First-principles data

With r2SCAN, we obtain for the (101) surface of EuIrSi3 (I4mm) (ending in Eu over Si) a WF of 2.27 eV. With HSE06, we obtain for the (100) surface of Zr2Rh2Ag (P4/mbm) (3.7 Å film) a WF of 3.89 eV. With r2SCAN, we obtain for the Sr3CaRhO6(02-21) surface (#167) (terminated by O over SrCaO (out of SrCaO2) and O) a WF of 3.37 eV. With PBEsol, we obtain for the (110) surface of FeCo4Al3 (P4/mmm) (4.0 Å film) a WF of 4.76 eV. Calculations on the (110) surface of Ti2NbRh3 (P4/mmm) (8.2 Å film) with r2SCAN+SOC yield a WF of 4.27 eV. Calculations on the B2 ScAl(210) surface with PBEsol yield a WF of 3.70 eV. With r2SCAN, we obtain for the Zr2Ni2Sn(212) surface (#136) (NM calculation) a WF of 4.02 eV. Calculations on the Au2Al(100) surface (#62) (6.8 Å thick) with SOGGA yield a WF of 4.60 eV. Calculations on the (01-12) surface of SrRu2O8 (R-3) (ending in O over O, Ru, O, O and Sr) with r2SCAN yield a WF of 6.19 eV. With r2SCAN, we obtain for the BaPt2(111) surface (#227) (terminated by Pt over Ba) a WF of 3.07 eV. Calculations on the (0001) surface of Ag3InGa3 (P63/mmc) (7.1 Å film) with SG4 yield a WF of 4.18 eV. With r2SCAN+rVV10, we obtain for the Y8Si3AsTe4(0001) surface (#166) (terminated by a half-occupied layer of Te over 4 Y) a WF of 4.74 eV. Calculations on the hcp Re(10-10) surface (#194) (terminated by Re over Re) with r2SCAN yield a WF of 4.70 eV. In experiments on it, the work function is 5.1 eV ((10-10) face, textured ribbon). Calculations on the hexagonal-diamond Ge(0001) surface (#194) (terminated by Ge over Ge) with r2SCAN yield a WF of 4.81 eV. When Ge (Fd-3m) is measured, the work function is 4.56 eV (thermal work function). Calculations on the Fe7Co(013) surface (#71) (terminated by Fe over Fe, Fe, Fe and Co) with r2SCAN yield a WF of 3.83 eV. Calculations on the (110) surface of purple plague (AuAl2) (Fm-3m) (ending in half a plane of AuAl2 over AuAl2) with r2SCAN yield a WF of 4.43 eV. Calculations on the Cs2BaIr(023) surface (#63) with r2SCAN+rVV10 yield a WF of 1.93 eV. With PBEsol, we obtain for the Ti3Fe2Ga(110) surface (#123) (6.2 Å thick) a WF of 4.44 eV. Calculations on the NbCoRuZn(111) surface (#216) (terminated by a half-occupied layer of Co over Nb) with r2SCAN yield a WF of 3.96 eV. Calculations on the Sc2RhZn(110) surface (#225) (9.2 Å thick) with optB86b-vdW yield a WF of 3.74 eV. With r2SCAN+rVV10, we obtain for the (20-1) surface of AgMo6Te6 (C2/m) (ending in Te over Te and Mo) a WF of 4.97 eV. Calculations on the (10-10) surface of Mn3Cr2Te8 (P-3m1) (ending in 2 Te over 2 Mn) with r2SCAN+rVV10 yield a WF of 5.42 eV. With r2SCAN, we obtain for the La3V2N6(103) surface (#139) (terminated by La over 2 N) a WF of 2.46 eV. Calculations on the BaPt2Al5(011) surface (#71) with r2SCAN yield a WF of 2.62 eV.